DFT results

According to DFT-r2SCAN, Y3Os4Si12 (space group Cmce) has an elastic constant (C11) of 334 GPa, an elastic constant (C12) of 96.6 GPa, an elastic constant (C13) of 95.9 GPa, an elastic constant (C22) of 330 GPa, an elastic constant (C23) of 72.3 GPa and an elastic constant (C33) of 330 GPa.
At the r²SCAN+rVV10 level, Ba2Se3S (space group P1) shows a mean Bader charge (Ba) of 1.47 e, a mean Bader charge (Se) of -0.69 e and a mean Bader charge (S) of -0.86 e.
At the DFT-r2SCAN level, Ca<sub>3</sub>LaFe<sub>4</sub>C<sub>4</sub> (space group #107) shows a lowest optical phonon at the zone centre (negative if imaginary) of 87.56 cm⁻¹.
At the r²SCAN+SOC level, a cadmium-on-aluminum substitution (site 2 of 2) in La<sub>9</sub>Al<sub>3</sub>N<sub>2</sub> (space group #164) (1 in 6) shows a density of states within about 0.4 eV of the Fermi level of 0.837 states/eV per atom.
According to r²SCAN+rVV10, the Pb(111)/Si-terminated Mo<sub>3</sub>Si(110) interface has a work of separation of 1.29 J/m², a work of adhesion (at most twice the metal's surface energy) of 0.93 J/m², a contact angle of 0 degrees and a spacing of 2.29 Å.
According to DFT-r2SCAN, Th3AmO8 (space group R-3m) has a largest spin moment within a sphere of 4.68 μB.
According to DFT-r2SCAN, mu-Nb<sub>7</sub>Ni<sub>6</sub> has a shear modulus of 93.0 GPa, a Young's modulus of 243 GPa, a Poisson ratio of 0.31, a density of 8.95 g/cm³, a hydrostatic bulk modulus of 208 GPa and a universal anisotropy index of 0.10.
At the r²SCAN+rVV10 level, Be<sub>3</sub>Bi<sub>2</sub>P<sub>4</sub> (space group #15) shows a density of 5.28 g/cm³, an energy above competing phases of 69 meV/atom, a cohesive energy of 3.66 eV/atom and a states at Fermi level of 0.04 per eV per atom.